{"formula": "tetragonal Al6Ga2Sr", "sg": "No. 123", "xc": "r2SCAN", "perceptual lightness L*": 89, "colour parameter a*": -1, "b*": -2, "C* value in CIELAB color space": 2}
{"formula": "orthorhombic Al3AuY", "sg": "No. 62", "xc": "r2SCAN", "perceptual lightness L*": 81, "colour parameter a*": 0.00, "b*": 0.00, "C* value in CIELAB color space": 0.00}
{"formula": "WP2", "sg": "Cmc21", "xc": "r2SCAN", "perceptual lightness L*": 75, "colour parameter a*": -3, "b*": 3, "C* value in CIELAB color space": 4}
{"formula": "HfZrZn2", "sg": "Fm-3m", "xc": "r2SCAN", "perceptual lightness L*": 80, "colour parameter a*": -2, "b*": 2, "C* value in CIELAB color space": 2}
{"formula": "orthorhombic ZnIr2Sc3", "sg": "No. 65", "xc": "r2SCAN", "perceptual lightness L*": 77, "colour parameter a*": 0.00, "b*": 10, "C* value in CIELAB color space": 10}
{"formula": "tetragonal ordered W0.625Mo0.375", "sg": "No. 123", "xc": "r2SCAN", "perceptual lightness L*": 80, "colour parameter a*": 0.00, "b*": 2, "C* value in CIELAB color space": 2}
{"formula": "Ca2Zn6Ge3", "sg": "P-62m", "xc": "r2SCAN", "perceptual lightness L*": 77, "colour parameter a*": 0.00, "b*": -6, "C* value in CIELAB color space": 6}
{"formula": "hexagonal ZnMg14Si", "sg": "No. 187", "xc": "r2SCAN", "perceptual lightness L*": 95, "colour parameter a*": 0.00, "b*": 0.00, "C* value in CIELAB color space": 0.00}
{"formula": "tetragonal Ga7IrCa2", "sg": "No. 115", "xc": "r2SCAN", "perceptual lightness L*": 82, "colour parameter a*": 0.00, "b*": -1, "C* value in CIELAB color space": 1}
{"formula": "tetragonal Zn6PdNi", "sg": "No. 123", "xc": "r2SCAN", "perceptual lightness L*": 78, "colour parameter a*": -1, "b*": -5, "C* value in CIELAB color space": 5}
{"formula": "cubic Ga4Cr", "sg": "No. 229", "xc": "r2SCAN", "perceptual lightness L*": 77, "colour parameter a*": -6, "b*": 3, "C* value in CIELAB color space": 7}
{"formula": "cubic TcPbO3", "sg": "No. 227", "xc": "r2SCAN", "perceptual lightness L*": 51, "colour parameter a*": 5, "b*": -13, "C* value in CIELAB color space": 14}
{"formula": "Ni5ZnGa2", "sg": "I4/mmm", "xc": "r2SCAN", "perceptual lightness L*": 79, "colour parameter a*": 0.00, "b*": 7, "C* value in CIELAB color space": 7}
{"formula": "tetragonal RuMgSb", "sg": "No. 129", "xc": "r2SCAN", "perceptual lightness L*": 68, "colour parameter a*": 5, "b*": 0.00, "C* value in CIELAB color space": 5}
{"formula": "orthorhombic PtMgSr", "sg": "No. 62", "xc": "r2SCAN", "perceptual lightness L*": 81, "colour parameter a*": -4, "b*": 13, "C* value in CIELAB color space": 14}
{"formula": "rhombohedral Al9Mg2Sr", "sg": "No. 166", "xc": "r2SCAN", "perceptual lightness L*": 90, "colour parameter a*": 1, "b*": -1, "C* value in CIELAB color space": 1}